Y2PtGa (P4/mmm) | DFT-r2SCAN | N(EF) 0.46 per eV per atom
YSbS3 (P21/m) | r2SCAN+rVV10 | distance to the convex hull 32 meV/atom | cohesive energy (E_coh) 4.61 eV atom⁻¹ | crystal density 4.44 g/cm3 | ΔEf with SOC -1.336 eV atom⁻¹
rhombohedral TlIrO3 (#148) | r2SCAN+rVV10 | N(EF) 0.26 per eV per atom
Ca4SnTe5 (I4/mmm) | r2SCAN+rVV10 | rigidity modulus 26.9 GPa | elastic modulus 66.7 GPa | Poisson ratio 0.24 | crystal density 4.75 g/cm3 | bulk modulus 42.6 GPa | universal elastic anisotropy (AU) 1.0
CrFe3Sb4 (P-3m1) | DFT-r2SCAN | volume dependence of the magnetic moment, ∂ln m/∂ln V 0.93 | bulk modulus 76.4 GPa
tetragonal Ba2TaSnO6 (#123), ε_[110] = -0.75%, uniaxial | TM | volume 15 Å³/atom
KCrSnSe4 (Pm) | r2SCAN+rVV10 | Neel temperature 79 K | T_ord (mean field) 190 K | Curie-Weiss temperature θCW 19 K | magnon bandwidth W 54 meV | maximum magnon propagation speed 14 km s⁻¹
LuVF6 (Fm-3m) | r2SCAN+SOC | largest local magnetic moment (spin contribution) 1.881 Bohr magnetons | magnitude of the largest atomic orbital magnetic moment 0.130 Bohr magnetons
trigonal CeScI6 (#162) | r2SCAN+rVV10 shifted to the HSE06 gap | calculated onset–gap separation (E_onset − E_gap) 0.00 eV | photon energy at which the direct absorption coefficient reaches 10 μm⁻¹ 4.03 eV | direct absorption coefficient at 589 nm 0.00 per μm | theoretical maximum power conversion efficiency of a 0.5 μm thick solar cell from direct absorption 5.0 %
orthorhombic HfNb6C2N5 (#44) | PET-MAD-S 1.6 (machine-learned potential) | heat of formation -1.1 eV atom⁻¹
hexagonal Pd3Au3Zn2 (#189) | DFT-r2SCAN | interband imaginary permittivity ε″ at 3 eV 9.9 | interband imaginary permittivity ε″ at 5 eV 4.8
tetragonal ordered CdSn0.5Si0.5As2(100) slab (#82), 9.0 Å thick film | DFT-r2SCAN | E_vac − E_CBM 4.2 eV
RbTl2HCl4 (Fmm2) | r2SCAN+rVV10 | volume 32 Å³/atom
Sr3Au4Si2 (C2/m) | DFT-r2SCAN | bulk elastic modulus 63 GPa
huntite-type holmium aluminum borate | DFT-r2SCAN | mean atoms-in-molecules (AIM) charge on Ho 2.28 e | mean atoms-in-molecules (AIM) charge on Al 2.61 e | mean atoms-in-molecules (AIM) charge on B 2.43 e | mean atoms-in-molecules (AIM) charge on O -1.65 e
monoclinic K2NaPuCl6 (#14) | r2SCAN+rVV10 | heat of formation -2.4 eV atom⁻¹